Calculated properties

optB86b-vdW, an upper bound gives Cu2In2SnS5 (P1) a stabilisation energy of the polar phase relative to the non-polar reference of 12.4 meV per atom and a ferroelectric switching barrier of 78.9 meV per atom.